Computed values

Formula, Symmetry, Theory, Formation energy per atom [eV per atom]
Pd5AuBi, P4/mmm, r2SCAN, -0.1